Compound	Space group	Theory	Remark	Result
Al4N3As	R-3m	PET-OMAD-S (machine-learned potential)	-	cell volume V (hexagonal axes, 24 atoms) 253.0 Å³; volume per atom 10.54 Å³
SrAu2BiF8	P-1	DFT (r2SCAN)	-	volume of the unit cell (Z = 1) 193.9 Å³; volume per atom 16.16 Å³
SiGeC3	Cm	hybrid DFT (HSE06)	-	unit cell volume 204.7 Å³; number of formula units Z 4; volume per atom 10.24 Å³
Br2Cl3F3	Cm	PBE+D3(BJ)	-	unit cell volume 352.0 Å³; number of formula units Z 2
Sr2TiSiN4	Pca21	DFT (r2SCAN)	-	unit cell volume 922.2 Å³; number of formula units Z 8
Cu2InGaO4	P-3m1	DFT (r2SCAN)	-	volume of the unit cell 98.12 Å³; number of formula units Z 1; volume per atom 12.27 Å³
Ti2NbO4	I4/mmm	DFT (PBEsol)	-	unit-cell volume (14 atoms) 141.7 Å³
Mg2SnS2Te	I4/mmm	DFT (r2SCAN)	-	cell volume 283.1 Å³; number of formula units Z 2
Ge4Si3C	Cm	PET-OMat-S (machine-learned potential)	-	unit cell volume 306.4 Å³; number of formula units Z 2
Ga3Al3As4Sb2	P3m1	DFT (PBEsol)	-	unit cell volume (12 atoms) 299.0 Å³
Ti4ZnCd	Pmmn	hybrid DFT (HSE06)	-	conventional cell volume 207.3 Å³; number of formula units Z 2
SnWO5	I4mm	DFT (r2SCAN)	-	volume of the conventional unit cell 260.8 Å³; number of atoms in the cell 14; volume per atom 18.63 Å³
InGaZnO4	R3m	PET-OMat-S (machine-learned potential)	-	unit-cell volume (hexagonal axes, Z = 3) 255.7 Å³
karrooite (MgTi2O5)	-	DFT (r2SCAN)	-	unit cell volume 363.1 Å³; number of atoms in the cell 32; volume per atom 11.35 Å³
Cd2SnSTeSe	Cmcm	DFT (r2SCAN)	-	conventional cell volume (24 atoms) 603.5 Å³; volume per atom 25.15 Å³
ZnAl2Te4	P21/m	r2SCAN+rVV10	-	volume of the unit cell 434.7 Å³; number of formula units Z 2
Li3SbSe4	Pna21	r2SCAN+rVV10	-	conventional cell volume 789.1 Å³; number of formula units Z 4; volume per atom 24.66 Å³
In4NSb3	Pmm2	optB88-vdW	-	cell volume (Z = 1) 243.8 Å³
Li2AuSb	R3m	r2SCAN+rVV10	-	unit-cell volume (hexagonal axes, Z = 3) 234.7 Å³; volume per atom 19.56 Å³
Mo4Pt3Ir	Cmm2	DFT (PBEsol)	-	volume of the conventional unit cell 236.3 Å³; number of atoms in the cell 16; volume per atom 14.77 Å³
SnSi4C5	Cm	DFT (PBEsol)	-	cell volume (20 atoms) 228.6 Å³
Ba2ZrMnO6	Fm-3m	DFT (r2SCAN)	not the ground state	cell volume (Z = 4) 526.5 Å³; volume per atom 13.16 Å³
MgNb2Ir2	P4/mbm	r2SCAN+SOC	-	volume of the conventional unit cell 173.0 Å³; number of formula units Z 2; volume per atom 17.30 Å³
La3Bi6SbAs2	C2/m	DFT (LDA)	-	volume of the unit cell 665.1 Å³; number of atoms in the cell 24
HfRh3	Pm-3m	DFT (r2SCAN)	-	unit cell volume (4 atoms) 60.04 Å³; volume per atom 15.01 Å³
C13H12ClNO	P21	r2SCAN+rVV10	-	unit cell volume 526.4 Å³; number of atoms in the cell 56
epsilon-In2S3	-	PET-OMat-S (machine-learned potential)	-	unit-cell volume (hexagonal axes, 30 atoms) 687.8 Å³; volume per atom 22.93 Å³
C16H8N2	P-1	HSE06+D3(BJ)	-	unit cell volume (26 atoms) 264.1 Å³; volume per atom 10.16 Å³
orthoferrite YbFeO3	Pnma	HSE06+D3	-	unit cell volume (20 atoms) 215.6 Å³; volume per atom 10.78 Å³
Ca3Cd2As4	C2/m	r2SCAN+rVV10	-	unit cell volume 428.6 Å³; number of atoms in the cell 18; volume per atom 23.81 Å³
SO2	Imm2	HSE06+D3	-	unit cell volume (6 atoms) 115.3 Å³
Pb4SnS2Te3	C2/m	PET-OMat-S (machine-learned potential)	-	unit cell volume (20 atoms) 632.6 Å³; volume per atom 31.63 Å³